Computed values

Pd6ZnIn in P4/mmm / DFT (r2SCAN) / reflectance at 450 nm 58 % / reflectance at 550 nm 64 % / reflectance at 633 nm 65 % / reflectance at 650 nm 65 %
zincblende aluminium antimonide, holes / PBEsol on HSE06 bands + spin-orbit coupling / carrier drift mobility (300 K) 530 cm²/Vs / 300 K thermoelectric weighted mobility (μ$_W$) 250 cm²/Vs / carrier diffusion coefficient at 300 K 14 cm²/s / transport relaxation time τ at 300 K 120 fs / acoustic-mode share of the electrical resistance to the nearest 5 per cent 30 / transport effective mass at 300 K 0.39 mₑ